CoPt (101) (P4/mmm) on a KO (110) (Cmce) substrate by r2SCAN+rVV10 => smallest cross-interface atomic separation 1.92 Å, interface dipole potential step ΔV 3.47 eV
SrCuAs [I41md] by r2SCAN+SOC => theoretical direct gap E_g,dir 0.428 eV
monoclinic (NH4)2Mn(SO4)F3 [P21/c] by r2SCAN+U+rVV10 => ΔE_hull 1 meV per atom, mass per unit volume 2.30 g/cc
orthorhombic ScBN2 [Pmma] by rev-vdW-DF2 => cell volume per atom 10.0 Å^3/atom
Au, diffusion of the Pt_Au-Vac_Au complex by r2SCAN => 3D migration barrier 1.06 eV, peak energy of the highest guest-atom jump 1.06 eV, diffusion activation energy Q 1.52 eV, energy of vacancy formation 0.46 eV, solute-vacancy binding energy (positive = attractive) 0.01 eV; vs observed: Au (Fm-3m): activation energy of diffusion = 2.09 eV (for Pt, at 0.73-0.95 of melting point)
Fe (110) (Im-3m)/CdSe (11-20) (P63mc) interface by r2SCAN+rVV10 with HSE06 band edges (remark: this method failed a lab check: a barrier's change between two metals on one substrate) => Schottky barrier height for electrons -0.268 eV, Schottky barrier height for holes 1.73 eV
tetragonal ordered Ba0.25Ca0.75S [P4/mmm] by PBEsol (remark: doubtful) => directional harmonic mean hole mass ⟨1/m_h*⟩⁻¹ 0.625 m0
tetragonal SrCd2Ge2 [I4/mmm] by r2SCAN => g(E_F) 0.41 per eV per atom
monoclinic CaMnF5 [C2/c] by r2SCAN+U => CBM effective mass 7.40 m0
CdI2-type SiS2 [P-3m1], at 4 GPa by HSE06+D3 => theoretical energy gap 2.12 eV
tetragonal ordered ScGa0.8Al0.2 [P4/mmm] by r2SCAN => electric field gradient (EFG) V_zz at aluminum nuclei 0.10 ×10²¹ V/m², Al-site field-gradient asymmetry parameter 0.00, size of the Al NMR quadrupolar coupling C_Q 0.345 MHz, highest Al NQR frequency 0.103 MHz
crystalline W3YN4 on amorphous HfSiO4 with 2 O/nm² between them by r2SCAN with HSE06 band edges (remark: a learned potential made the glass; doubtful) => Schottky barrier height for holes 3.538 eV
Ni (001) deposited on FeSi-type CoSi (001) by r2SCAN+rVV10 (remark: this method failed its lab check) => work of separation (WoS) 4.07 J/m², work of adhesion (capped at twice the metal surface energy) 4.07 J/m², equilibrium wetting angle θ_eq 67 deg
Ca2PbBiO6 [R3], -1.5% biaxial strain in the (10-10) plane by MACE-MPA-0 (machine-learned potential) => cell volume per atom 14.8 Å^3/atom
wurtzite BP [P63mc] by r2SCAN => n (E ⊥ c) 2.916, refractive index for light polarized along the c axis 3.004; vs observed: BP (F-43m): refractive index = 3 (at 632.8 nm, 298 K, Brewster angle); BP (zincblende, F-43m): refractive index = 3.1 (300 K)
monoclinic SrCPH6I3 [Pm] by HSE06 => theoretical energy gap 4.66 eV
orthorhombic CaNi4O6 [Cmcm] by PBEsol+DMFT at 600 K => magnetic-ion character at the poorer band edge in DMFT, set to 0 if gapless or if a wide band determines the gap 0.00 %
trigonal HfV3Al2C2 [P3m1], neutral vanadium vacancy defect (Va_V) (site 3 of 3), 32-atom supercell by HSE06 => DOS near E_F (about ±0.4 eV) 0.359 states/eV per atom
cubic MgZrIrIn [F-43m], interstitial H atom (H_i) by r2SCAN with HSE06 band edges => (+1/0) thermodynamic transition level above the valence band edge 1.09 eV, (+1/0) thermodynamic transition level below the conduction band edge 0.01 eV
monoclinic CuPdTe4 [P2/m] by r2SCAN => incompressibility 62 GPa
rhombohedral Sr3Sc4O9 [R3] by MACE-MPA-0 (machine-learned potential) => cell volume per atom 14.1 Å^3/atom
BaSrFe2O6 [P4/mmm], +6.75% shear strain between [001] and [100] by HSE12s => maximum local spin moment 3.999 Bohr magnetons
tetragonal Nb4VGa3 [I4/mcm], (101) face, 11.1 Å slab by r2SCAN => average nearest-neighbour interatomic distance 2.607 Å, vertical distance between the film's topmost and bottommost nuclei 9.929 Å, shortest interatomic distance 2.326 Å
orthorhombic Fe2OF3 [Amm2] by HSE06 => electronic dielectric constant 3.35, refractive index n 1.83, Δn 0.275, below-gap reflectance 0.086, electronic polarizability 7.30 Å³ per formula unit